| Crystal | Symmetry | System | Method | Remark | Result | observed |
|---|---|---|---|---|---|---|
| Cr$_{2}$As$_{3}$ | C2/m, No. 12 | - | r2SCAN | - | volume 17 Å³ per atom | - |
| MgTa$_{2}$Ru$_{3}$ | P4/mmm, No. 123 | - | r2SCAN | - | unscreened plasma energy of free electrons 2.50 eV; least unscreened plasma energy over polarisations 1.23 eV; lowest plasmon 16.79 eV; sunlight absorbed by an opaque piece 46 %; daylight through a 10 nm film 15 %; width of hyperbolic range 0.00 eV | - |
| MoPt | P4/nmm, No. 129 | - | PBEsol+DMFT | - | largest lasting moment of a d shell in the paramagnet 0.059 μB; largest instantaneous moment of a d shell 1.768 μB; mass enhancement of the quasiparticles 1.081 | - |
| Sr$_{3}$YCoO$_{6}$ | R$\bar{3}$c, No. 167 | - | r²SCAN+U | without LO-TO splitting | top optical phonon 585 cm⁻¹ | - |
| BaErAgSe$_{3}$ | Cmcm, No. 63 | at 300 K | r²SCAN+rVV10 | - | lattice thermal conductivity (a) 2.4 W/(m K); lattice thermal conductivity (b) 1.3 W/(m K); lattice thermal conductivity (c) 1.5 W/(m K) | - |
| Au$_{6}$InSn | I4/mmm, No. 139 | - | r2SCAN | - | nearest neighbours (Au–Au) 2.78 Å; nearest neighbours (Au–In) 2.80 Å; nearest neighbours (Au–Sn) 2.85 Å | - |
| Mn$_{2}$Ta$_{9}$S$_{6}$ | P$\bar{6}$2m, No. 189 | - | r2SCAN | - | field gradient Vzz (Mn) 5.38 ×10²¹ V/m²; field gradient's asymmetry (Mn) 0.05; quadrupole coupling size (Mn) 42.9 MHz; highest NQR line (Mn) 12.9 MHz | - |
| K$_{3}$InAs$_{2}$ | Ibam, No. 72 | - | r²SCAN+rVV10 shifted to the HSE06 gap | - | theoretical onset above band gap 0.15 eV; onset of direct absorption at 10 per μm 2.18 eV; direct absorption at 589 nm 7.6 per μm; efficiency of an ideal solar cell 0.5 μm thick by direct absorption 29.3 % | - |
| SiBCP | R3m, No. 160 | - | HSE06 | - | theoretical band gap 1.5 eV | - |
| Sc$_{2}$CoAu | P4/mmm, No. 123 | - | r2SCAN | - | energy of formation -0.6 eV per atom | - |
| MgZrPd$_{2}$Cu$_{2}$Al$_{2}$ | P$\bar{4}$m2, No. 115 | - | r2SCAN | metallic, and in good metals electrons carry most of the heat | bulk over shear modulus 3.29; longitudinal sound speed 5.11 km/s; transverse sound speed 2.38 km/s; mean sound speed 2.68 km/s; Debye temperature 321 K; minimum lattice thermal conductivity 0.89 W/(m K) | - |
| Y$_{3}$Ga$_{5}$O$_{12}$ | Ia$\bar{3}$d, No. 230 | - | r2SCAN | - | density 5.79 g/cm³; energy above competing phases -49 meV/atom; cohesive energy 5.85 eV/atom | density = 5.79 g/cm³ (garnet, single crystal, 298 K) |
| RhSn$_{4}$ | Ccce, No. 68 | - | r2SCAN | - | interband ε2 (0.5 eV) 67; interband ε2 (0.75 eV) 60; interband ε2 (1 eV) 41; interband ε2 (1.25 eV) 34; interband ε2 (1.5 eV) 32; interband ε2 (2 eV) 34 | - |
| MnPt5Zn6 | Cmmm | - | r2SCAN | - | states at the Fermi level 0.25 per eV per atom | - |
| Ba2Pd3AgGa4 | P-4m2 | - | r2SCAN | - | absorption of a small sphere in water (400 to 700 nm) 32 μm²/μm³; absorption of a small sphere in water (700 to 1350 nm) 4.5 μm²/μm³ | - |
| Sr2CoTaO6 | Fm-3m | - | r²SCAN+U | - | bulk over shear modulus 1.57; longitudinal sound speed 6.99 km/s; transverse sound speed 4.10 km/s; mean sound speed 4.54 km/s; Debye temperature 595 K; minimum lattice thermal conductivity 1.6 W/(m K) | - |
| Sc$_{5}$RhAl$_{4}$ | P4/mmm, No. 123 | - | r2SCAN | - | interband ε2 (3 eV) 13; interband ε2 (5 eV) 7.1 | - |
| Hf$_{4}$GaGeC$_{2}$(11$\bar{2}$0) | P$\bar{6}$m2, No. 187 | 6.5 Å film | HISS | - | density of states within about 0.2 eV of the Fermi level 0.454 states/eV per atom | - |
| Rb4CdSb2 | R-3m | - | r²SCAN+rVV10 shifted to the HSE06 gap | - | theoretical onset above band gap 0.61 eV; onset of direct absorption at 10 per μm 2.37 eV; efficiency of an ideal solar cell 0.5 μm thick by direct absorption 16.7 % | - |
| HfTa2C2 | Immm | - | r²SCAN, harmonic | - | top of the phonon spectrum by r2SCAN 713 cm⁻¹; lowest phonon among the waves that double the cell (negative if imaginary) by r2SCAN 46 cm⁻¹; ratio of the lowest phonon gap's upper edge to its lower (1 if there is no gap) by r2SCAN 2.67; harmonic heat capacity per volume at 298 K by r2SCAN 2.32 MJ/(m³·K) | - |
| TaPd$_{2}$(001) | I4/mmm, No. 139 | 12.5 Å film | r²SCAN+SOC | - | surface energy 2.2 J/m² | - |
| MgZn2O3 | Imm2 | interstitial H | DD-RSH-CAM | further charges may be stable | transition level above valence band (+1/-1) 4.78 eV; transition level below conduction band (+1/-1) 0.13 eV | - |
| Ba$_{2}$ZnSb$_{2}$(010) | Ibam, No. 72 | - | r²SCAN+rVV10 | - | surface energy 0.4 J/m² | - |
| Ti$_{2}$CdAu | P2$_{1}$/m, No. 11 | 2 + 2 superlattice | rMS-RPBEl | doubtful: it includes the strain energy of another functional's geometry | energy of formation -0.3 eV per atom | - |
| NbMn$_{2}$Ga | Fm$\bar{3}$m, No. 225 | spins alternating (001) planes | MVS | - | net moment 0.0 μB per atom | - |
| Zr$_{2}$MnGa$_{2}$ | P4/mbm, No. 127 | - | r2SCAN | - | plasma frequency 1.84 eV; rms Fermi velocity 1.67 ×10⁵ m/s; resistivity times mean free path 26.9 ×10⁻¹⁶ Ω m²; lowest plasma frequency 1.75 eV; highest plasma frequency 2.01 eV; resistivity times mean free path along best axis 23.2 ×10⁻¹⁶ Ω m² | - |
| Sc2CS | R-3m | - | r2SCAN | - | density 3.65 g/cm³; energy above competing phases -62 meV/atom; cohesive energy 6.21 eV/atom; states at Fermi level 0.03 per eV per atom | - |
| AgIn | Pmmn, No. 59 | - | r2SCAN | - | unscreened plasma energy of free electrons 7.21 eV; least unscreened plasma energy over polarisations 6.34 eV; lowest plasmon 9.78 eV; plasmonic quality −ε1/ε2 at 633 nm 1.2; sunlight absorbed by an opaque piece 19 %; daylight through a 10 nm film 18 % | - |
| LaIrSn$_{5}$ | P4/mmm, No. 123 | - | r2SCAN | - | interband ε2 (3 eV) 18; interband ε2 (5 eV) 7.5 | - |
| BiIrO$_{4}$ | P2$_{1}$/c, No. 14 | 193Ir Mössbauer effect | r2SCAN | - | isomer shift against Ir metal (Ir) -0.49 mm/s | - |
| Sc$_{4}$SiS$_{2}$(130) | Cmcm, No. 63 | - | r2SCAN | - | surface energy 0.9 J/m² | - |
| Cs$_{2}$ReOCl$_{5}$ | I4mm, No. 107 | - | r²SCAN+rVV10 | - | distance to the next valence band 1.88 eV | - |